Computed values

Task: estimate the DFT-r2SCAN result for Pd4Cu5Al in P-1.
Answer: bare conduction-electron plasma energy E_p 6.03 eV, minimum unscreened plasma energy over polarizations 5.28 eV, negative of the ratio of the real to the imaginary part of the permittivity at 633 nm 0.54, percentage of solar radiation absorbed by an opaque slab 33 %, light transmittance τ_v of a 10 nm layer 26 % and spectral width of the hyperbolic regime 0.00 eV

Q: What does r²SCAN with spin–orbit coupling give for Ti2VPd9 in P4/mmm?
A: The titanium orbital moment m_orb for S ∥ c is 0.003 μB, the μ_orb of Ti (spins ∥ a) is 0.003 μB and the μ_orb of V (spins ∥ a) is -0.022 μB.

Task: estimate the DFT-HSE06 result for a Zn-site vacancy in ordered Mg0.5Zn0.5Se in P-4m2.
Answer: ZPL energy for electron capture by the -1 charge state 1.88 eV, Franck–Condon shift for electron capture at charge -1 0.46 eV, mean phonon energy ħω for electron capture at q = -1 27 meV, Huang–Rhys factor S (lower bound, electron capture, q = -1) 17.3, classical barrier for nonradiative electron capture in the -1 charge state 1.09 eV and PL band maximum ħω_max for radiative capture of a CBM electron in charge state -1 1.42 eV

Task: estimate the r²SCAN+U result for HfVO4 in C2/m (at 300 K).
Answer: a-axis lattice thermal conductivity 6.9 W m-1 K-1, phonon thermal conductivity along b 9.8 W m-1 K-1 and lattice thermal conductivity along [001] 6.0 W m-1 K-1

Q: What does r²SCAN with HSE06 band edges give for Na incorporated on the Ca sublattice in CaF2 in Pnma (remark: further charges may be stable)?
A: The 300 K emission peak width (FWHM) for capture of a CBM electron by the 0 charge state is 1.03 eV.

Q: What does OFR2 give for Zr3Nb3Ir2 in R32?
A: The electronic DOS in a window of about ±0.2 eV centered on the Fermi energy is 0.803 states/eV per atom.

Task: estimate the r²SCAN+U result for Ca2Fe(BO3)2 in P-1.
Answer: hole effective mass at 14° from the c axis 7.5 mₑ and hole eff. mass (17° from a) 46 mₑ

Q: What does HSE06 with spin–orbit coupling give for Sr3Al2Ge2 in Immm?
A: The Seebeck tensor component S_aa at 300 K without doping is -8 uV/K, the Seebeck tensor component S_aa at 600 K without doping is -15 uV/K, the Seebeck tensor component S_aa at 900 K without doping is -21 uV/K, the undoped b-axis Seebeck coefficient at 300 K is 7 uV/K, the undoped b-axis Seebeck coefficient at 600 K is 12 uV/K and the undoped b-axis Seebeck coefficient at 900 K is 14 uV/K.

Task: estimate the r²SCAN+rVV10 result for ordered Mg0.5Zn0.5Te in Cm.
Answer: P_s 47.2 μC cm⁻², ferroelectric switching barrier (upper bound) 206 meV/atom, polar double-well depth (upper bound) 74.4 meV/atom, upper bound on the ideal switching field 70.8 MV/cm and E_nonpolar − E_polar 74.4 meV/atom

Task: estimate the r²SCAN shifted to the HSE06 gap result for Cu2InO4 in I4_1/a.
Answer: n(E ⊥ c) at 589 nm 2.84 and index of refraction for c-polarized light (589 nm) 3.56

Q: What does WC give for IrPtCuAl in F-43m?
A: The E_f is -0.51 eV per atom.

Q: What does DFT-r2SCAN give for EuNpO4(OH)·H2O in P-1?
A: The E_f is -2.28 eV per atom.

Q: What does DFT-r2SCAN give for Sc4Sb2O in I4/mmm?
A: The orbital-resolved DOS at E_F for Sc 3d (eV⁻¹ per Sc atom) is 0.83, the orbital-resolved DOS at E_F for Sb 5s (eV⁻¹ per Sb atom) is 0.003, the orbital-resolved DOS at E_F for Sb 5p (eV⁻¹ per Sb atom) is 0.049 and the orbital-resolved DOS at E_F for O 2p (eV⁻¹ per O atom) is 0.036.

Task: estimate the r²SCAN+U+rVV10 result for CsLiVCl6 in P312.
Answer: avg. spin mag. moment per V (own + induced) 1 μB

Q: What does DFT-r2SCAN give for CuMg2WO6 in P1?
A: The hole mass 20° off the (010) normal is 0.79 mₑ and the hole eff. mass (8° from a) is 2.8 mₑ.

Task: estimate the r²SCAN+rVV10 result for AuSn4As3 in R3m.
Answer: N(E_F) 0.23 per eV per atom

Task: estimate the DFT-r2SCAN result for Y11Pd4Al9 in Cmmm.
Answer: shear modulus G 40 GPa and elastic modulus 102 GPa

Q: What does SevenNet-0 (machine-learned potential) give for YbZnSbF in P4/nmm (remark: doubtful: it relaxed to a cell whose proportions differ from the given one's by over 8%)?
A: The lowest Γ-point phonon frequency excluding acoustic modes (imaginary reported as negative) is 17.18 cm^-1.

Task: estimate the DFT-r2SCAN result for CsNb3O6 in R-3.
Answer: ρ 4.90 g/cc, formation energy ΔE_cp relative to the most competing phases 62 meV/atom and atomization energy per atom 6.30 eV per atom

Task: estimate the DFT-HSE06 result for Nb4H3Se2S6 in P-6m2.
Answer: largest sphere-integrated Nb moment magnitude 0.50 μB

Task: estimate the r²SCAN shifted to the HSE06 gap result for NiS2 in Pnnm.
Answer: a-axis refractive index at 589 nm 3.77, n_b(589 nm) 3.38 and index of refraction for c-polarized light (589 nm) 3.41

Task: estimate the DFT-r2SCAN result for LaAg4Ga2 in Cmmm.
Answer: Ga–Ga nearest-neighbor distance 2.46 Å, shortest Ag–Ga distance 2.62 Å and shortest La–Ga distance 3.40 Å

Task: estimate the DFT-r2SCAN result for Ca2MnIr4P3 in P-4m2.
Answer: abs(C_Q) for Mn 10.6 MHz and highest Mn NQR frequency 3.17 MHz

Q: What does r²SCAN+U+rVV10 give for KFeBr3 in Pnma?
A: The total magnetic moment per atom is 0.00 μB per atom.